Simulation summary

- TaV2Ir (P42/mmc): r²SCAN cell volume per atom 14.8 A^3/atom
- Ag2Al2Se2TeS (P1), at 2 GPa: mBEEF cell volume per atom 24.4 A^3/atom
- ScTiCu4ZnAl (P4/mmm): r²SCAN cell volume per atom 13.8 A^3/atom
- Ca2Ir2ZnGe3 (Cm): r²SCAN cell volume per atom 18.9 A^3/atom